Compound & Space group & Method & Result \\
\hline
Y2AuCu & Amm2, #38 & PET-MAD-S 1.6 (machine-learned potential) & volume of the unit cell 182.7 Å³; number of atoms in the cell 8; volume per atom 22.84 Å³ \\
SrCa2S3 & P-3m1 & r2SCAN & volume of the unit cell 147.8 Å³; number of formula units Z 1 \\
SrCu2ZnSe3 & Pnma, #62 & r2SCAN & volume of the unit cell 606.2 Å³; number of atoms in the cell 28 \\
MgB2C6 & P2_1/c, #14 & r2SCAN & volume of the unit cell 344.9 Å³; number of formula units Z 4 \\
PbZn4Te5 & I4/mmm, #139 & PBEsol & volume of the unit cell (Z = 2) 501.9 Å³ \\
CaAl5P3 & P21/m & r2SCAN & volume of the unit cell (Z = 8) 1472 Å³ \\
Ti6CN3 & P2_1/m, #11 & r2SCAN & volume of the unit cell (Z = 2) 222.8 Å³ \\
In4PAs3 & P3m1, #156 & SevenNet-0 (machine-learned potential) & volume of the unit cell 229.5 Å³; number of formula units Z 1 \\
Ca3Hf3Pb2C2 & P-4m2 & PBEsol & volume of the unit cell (Z = 1) 204.8 Å³ \\
Ti4N3 & Cmmm, #65 & r2SCAN & volume of the unit cell (14 atoms) 150.1 Å³ \\
CdHg2Te3 & P3m1, #156 & PBEsol & volume of the unit cell 208.0 Å³; number of formula units Z 1 \\
TiNb13ReB30 & P-6m2, #187 & r2SCAN & volume of the unit cell 411.3 Å³; number of formula units Z 1; volume per atom 9.140 Å³ \\